Simulation summary

| crystal | space group | functional | result |
|---|---|---|---|
| CuNiVO4 | P4122, tetragonal | r2SCAN+U | conventional cell volume 286.2 Å³; number of atoms in the cell 28; volume per atom 10.22 Å³ |
| La3Sm2ErTh5O17 | R3m | r2SCAN0 | conventional cell volume (hexagonal axes, Z = 3) 1325 Å³ |
| CsRbO | F-43m | DFT (LDA) | conventional cell volume 304.0 Å³; number of atoms in the cell 12 |
| Mo2SSe3 | C2/m, monoclinic | BEEF-vdW | conventional cell volume 519.3 Å³; number of formula units Z 4 |
| Sc4NO3 | Pm-3m, cubic | DFT-PBEsol | conventional cell volume (Z = 1) 86.48 Å³ |
| HfTi4C5 | I4/mmm, tetragonal | r2SCAN+rVV10 | conventional cell volume 212.1 Å³; number of formula units Z 2 |
| BaPtSn | P213, cubic | PET-OMat-S (machine-learned potential) | conventional cell volume (12 atoms) 377.3 Å³ |
| Nb3C2N | Immm, orthorhombic | OFR2 | conventional cell volume (12 atoms) 132.1 Å³ |